[r2SCAN meta-GGA] hexagonal ZnNiMg14 [#187]: V/N = 20.5 Å^3/atom
[r2SCAN meta-GGA] Sr6CuRu2O12 [C2/m]: conduction-band density-of-states effective mass = 26 m_0, conduction band effective density of states Nc at 300 K = 3.4e+21 cm^-3, spacing of the two lowest conduction bands in the spin channel of the CBM = 0.00 eV, hole effective mass mh* = 4.3 m_0, density of states effective mass of holes = 7.0 m_0, 300 K effective density of valence-band states NV = 4.6e+20 cm^-3